{"compound": "V4WFe5", "space_group": "P4/mmm", "method": "r²SCAN", "magnetisation μ0M [T]": 0.50, "spin polarization ratio at the Fermi level [%]": 34}
{"compound": "K2PdBr2Cl2", "space_group": "Cmmm", "method": "r²SCAN+rVV10", "E_above_hull [meV atom⁻¹]": 0.0, "E_coh [eV atom⁻¹]": 3.19, "theoretical density [g/cm3]": 3.30}
{"compound": "BaLaAuTeSe2", "space_group": "Cmcm", "method": "r²SCAN+rVV10", "hole effective mass along a [m₀]": 0.26, "c-axis hole effective mass [m₀]": 1.1, "b-axis hole mass mh,b [m₀]": 12}
{"compound": "In2Se2S", "space_group": "I41md", "method": "GW (G0W0 from r²SCAN)", "calculated minimum direct energy gap [eV]": 2.86, "Z factor at the valence band edge": 0.76, "Z_CBM": 0.80, "calculated Eg (with SOC) [eV]": 2.81, "calculated smallest same-k valence-to-conduction gap with SOC [eV]": 2.81}
{"compound": "ordered CuGaSe0.5S1.5", "space_group": "C2", "method": "r²SCAN", "magnitude of CQ(Ga) [MHz]": 1.87, "frequency of the uppermost Ga NQR line [MHz]": 1.02, "principal component of the electric field gradient at the selenium site [×10²¹ V/m²]": -17.7, "ηQ(Se)": 0.71}
{"compound": "W/ZnS(110) Schottky junction", "method": "r²SCAN", "γ_int [J/m2]": 1.85}
{"compound": "NaLiMg2Al(PO4)3", "space_group": "Iba2", "method": "r²SCAN", "net magnetic moment μ [Bohr magnetons per atom]": 0.00}
{"compound": "Bi2CuO4", "space_group": "P4/ncc", "method": "r²SCAN", "modulus of rigidity [GPa]": 28, "E [GPa]": 73}
{"compound": "Sr2Rh3Bi4", "space_group": "Fmmm", "method": "r²SCAN+rVV10", "calculated energy band gap [eV]": 0.00}
{"compound": "CuSiF6·4H2O", "space_group": "P21/c", "method": "r²SCAN+rVV10", "E_above_hull [meV atom⁻¹]": 0.0, "E_coh [eV atom⁻¹]": 4.04, "theoretical density [g/cm3]": 2.69, "experimental value": "density = 2.56 g/cm³"}
{"compound": "Eu3SbO7", "space_group": "Cmcm", "method": "r²SCAN", "principal component of the electric field gradient at the antimony site [×10²¹ V/m²]": 13.1, "ηQ(Sb)": 0.36, "magnitude of CQ(Sb) [MHz]": 173, "frequency of the uppermost Sb NQR line [MHz]": 50.5}
{"compound": "La3Zn4Sn2", "space_group": "C2/m", "method": "r²SCAN", "reflectivity at 450 nm [%]": 44, "reflectivity at 550 nm [%]": 51, "reflectivity at 633 nm [%]": 51, "reflectivity at 650 nm [%]": 51}
{"compound": "V4C2AsSe", "space_group": "P-6m2", "method": "GGA-PBEsol", "remark": "without LO-TO splitting", "top zone-centre optical mode [cm⁻¹]": 668}
{"compound": "Cs3Ag2O4", "space_group": "Cmcm", "method": "r²SCAN", "mean atomic volume [Å³ per atom]": 22.8}
{"compound": "La2Co4Bi3As", "space_group": "Amm2", "method": "HSE", "remark": "doubtful: the cell isn't fully relaxed", "net magnetic moment μ [Bohr magnetons per atom]": 0.69}
{"compound": "Ba3ZrP3", "space_group": "Cmce", "method": "r²SCAN+rVV10", "enthalpy of formation [eV atom⁻¹]": -1.28}
{"compound": "ordered Hf0.875Ti0.125O2", "space_group": "P-1", "method": "r²SCAN", "electron occupation of the 5d subshell per hafnium atom": 1.7, "occupied Hf 5d band centre relative to the VBM [eV]": -3.45, "electron occupation of the 3d subshell per titanium atom": 1.9, "occupied Ti 3d band centre relative to the VBM [eV]": -3.13, "electron occupation of the 2p subshell per oxygen atom": 4.9, "occupied O 2p band centre relative to the VBM [eV]": -2.44}
{"compound": "ZnAlSbTe", "space_group": "R3m", "method": "PET-OMat-S (machine-learned potential)", "lowest optical phonon frequency at Γ (imaginary shown as negative) [cm⁻¹]": 46.84}
{"compound": "ZrNiAuSi2", "space_group": "I-4m2", "system": "on the lattice of ZrNiCuSi2", "method": "HSE", "calculated energy band gap [eV]": 0.00}
{"compound": "NiSn2F6", "space_group": "P-3", "method": "r²SCAN+U+rVV10", "electron DOS mass mde [m₀]": 5.4, "CB effective density of states at 300 K [cm⁻³]": 3.2e+20, "CB1–CB2 separation within the CBM spin channel [eV]": 0.05, "hole effective mass mp* [m₀]": 4.8, "hole DOS mass mdh [m₀]": 9.3, "effective density of states in the valence band at 300 K [cm⁻³]": 7.1e+20}
{"compound": "TaPt2S3Se3", "space_group": "Cm", "method": "LDA (VWN)", "electronic density of states near the Fermi level (within about 0.4 eV) [states/eV per atom]": 0.427}
{"compound": "Fe3Pu(BO3)4", "space_group": "C2", "method": "r²SCAN+U", "⟨V_Bader⟩(Fe) [Å^3]": 7.6, "⟨V_Bader⟩(Pu) [Å^3]": 17.8, "⟨V_Bader⟩(B) [Å^3]": 1.5, "⟨V_Bader⟩(O) [Å^3]": 13.1}
{"compound": "SnSe2", "space_group": "R-3m", "method": "RPA@r²SCAN", "enthalpy of formation [eV atom⁻¹]": -0.43, "experimental value": "SnSe2 (P-3m1): formation enthalpy = -125 kJ/mol, or -0.432 eV/atom (298 K)"}
{"compound": "BaVO3", "space_group": "Cm", "method": "r²SCAN with spin–orbit coupling", "anisotropy constant K [MJ/m³]": 0.036, "MAE [meV per magnetic atom]": 0.023, "net spin magnetization [T]": 0.17}
{"compound": "monoclinic MoTe2(001)/B6As(01-12) interface", "method": "r²SCAN+rVV10", "minimum interfacial distance [Å]": 2.29, "interface dipole [eV]": 0.50}
{"compound": "polar orthorhombic HfO2", "space_group": "Pca21", "system": "Al_Hf–Ta_Hf complex", "method": "HSE", "remark": "the host may rearrange around Al_Hf(+1)", "E_bind (Fermi level at the host's own trapped hole's level, positive = bound) [eV]": 0.15}
{"compound": "FrK2F3", "space_group": "P-3m1", "method": "HSE", "calculated energy band gap [eV]": 7.12}
{"compound": "Ti3MnFe2N", "space_group": "F-43m", "system": "(111) surface", "method": "r²SCAN", "surface energy σ [J/m2]": 2.05}
{"compound": "Na2PtI6", "space_group": "R-3", "method": "PET-OMat-S+D3(BJ) (machine-learned potential)", "single-crystal elastic constant C44 [GPa]": 10.77, "Poisson's ratio (Voigt–Reuss–Hill average)": 0.291}
{"compound": "NaLa6Pb", "space_group": "P4/mmm", "method": "GGA-PBEsol", "mean atomic volume [Å³ per atom]": 32.5}
{"compound": "TiSn2O6", "space_group": "P42/mnm", "system": "valence-band holes", "method": "r²SCAN with spin–orbit coupling", "Seebeck coefficient (1e+18 cm⁻³ doping, 900 K) [μV/K]": 700, "Seebeck coefficient (1e+19 cm⁻³ doping, 900 K) [μV/K]": 502, "Seebeck coefficient (1e+20 cm⁻³ doping, 900 K) [μV/K]": 306, "Seebeck coefficient (1e+21 cm⁻³ doping, 900 K) [μV/K]": 134}
{"compound": "ordered Sc2In0.5Al0.25Ga0.25", "space_group": "Imm2", "system": "+4.5% biaxial strain parallel to (100)", "method": "PET-OMat-S (machine-learned potential)", "ΔE vs. the undeformed cell [meV atom⁻¹]": 27.99, "⟨σ∥⟩ (tension positive) [GPa]": 3.988}